DFT results

At the HSE06 level, lithium telluride (Li<sub>2</sub>Te) [P6<sub>3</sub>/mmc, hexagonal] shows a unit cell volume of 136.9 Å³ and a number of atoms in the cell of 6.
At the MACE-MPA-0 (machine-learned potential) level, ordered Mg<sub>0.8</sub>Hg<sub>0.2</sub>S<sub>0.4</sub>Te<sub>0.6</sub> [Cm, monoclinic] shows a unit cell volume (20 atoms) of 609.2 Å³.
At the PBE+U level, K<sub>3</sub>SbFe<sub>2</sub>O<sub>6</sub> [C2/m, monoclinic] shows a unit cell volume (Z = 2) of 335.5 Å³.
At the MACE-MPA-0 (machine-learned potential) level, Ti<sub>5</sub>In [P-62m, hexagonal] shows a unit cell volume of 107.3 Å³ and a number of atoms in the cell of 6.
At the r2SCAN level, Li<sub>2</sub>SiH<sub>6</sub> [P4<sub>2</sub>/mnm, tetragonal] shows a unit cell volume (18 atoms) of 144.5 Å³.
At the PBEsol level, FeMn<sub>3</sub>Si<sub>4</sub> [R3, rhombohedral] shows a unit cell volume (hexagonal axes) of 264.8 Å³ and a number of atoms in the cell of 24.
At the PET-OMat-S (machine-learned potential) level, Ni5Si3 [Cmmm] shows a unit cell volume of 175.5 Å³ and a number of atoms in the cell of 16.
According to r2SCAN, NiCoSe<sub>2</sub> [R-3m, rhombohedral] has a unit cell volume (hexagonal axes) of 216.7 Å³, a number of formula units Z of 3 and a volume per atom of 18.06 Å³.
At the PBEsol level, BaRh<sub>2</sub>Ge<sub>2</sub> [I4/mmm, tetragonal] shows a unit cell volume of 204.2 Å³ and a number of formula units Z of 2.
At the r2SCAN level, Lu<sub>2</sub>CoGa<sub>4</sub>Ge<sub>2</sub> [I4/mmm, tetragonal] shows a unit cell volume (Z = 2) of 318.1 Å³.
At the PET-OMAD-S+D3(BJ) (machine-learned potential) level, SnGe<sub>3</sub>P<sub>4</sub> [Pm, monoclinic] shows a unit cell volume of 170.2 Å³ and a number of formula units Z of 1.
At the r2SCAN level, KAcCl4 [Imma] shows a unit cell volume of 1492 Å³ and a number of atoms in the cell of 48.
According to r2SCAN, Sc<sub>4</sub>Sn<sub>3</sub> [I-43d, cubic] has a unit cell volume of 670.3 Å³ and a number of formula units Z of 4.
According to SevenNet-0 (machine-learned potential), Rb<sub>2</sub>NbO<sub>3</sub>F [I4mm, tetragonal] has a unit cell volume (14 atoms) of 242.1 Å³ and a volume per atom of 17.29 Å³.
According to r2SCAN, CuF2 [P42/mnm] (remark: not the ground state) has a unit cell volume (6 atoms) of 66.87 Å³.
At the rSCAN level, RbO [Immm, orthorhombic] shows a unit cell volume (8 atoms) of 176.0 Å³.
At the SG4 level, Ir<sub>3</sub>Al [I4/mcm, tetragonal] shows a unit cell volume (Z = 4) of 222.3 Å³.
At the r²SCAN+rVV10 level, LaIn<sub>2</sub>AlS<sub>6</sub> [C2/c, monoclinic] shows a unit cell volume of 997.6 Å³ and a number of atoms in the cell of 40.
At the PBE level, ZrNbC<sub>2</sub> [P4/mmm, tetragonal] shows a unit cell volume (4 atoms) of 48.33 Å³ and a volume per atom of 12.08 Å³.
At the HSE06 level, ordered In<sub>0.2</sub>Ga<sub>0.8</sub>P [Cm, monoclinic] shows a unit cell volume (20 atoms) of 426.8 Å³.
According to PBE, HfAu<sub>2</sub> [I4/mmm, tetragonal] has a unit cell volume of 113.1 Å³ and a number of formula units Z of 2.
According to HSEsol, KMgBi [P4/nmm, tetragonal] has a unit cell volume of 196.7 Å³ and a number of atoms in the cell of 6.
At the LDA level, 2H-tin(IV) sulfide shows a unit cell volume (Z = 1) of 64.87 Å³.
At the r²SCAN+rVV10 level, ScMn3P3 [Cm] shows a unit cell volume (28 atoms) of 431.8 Å³.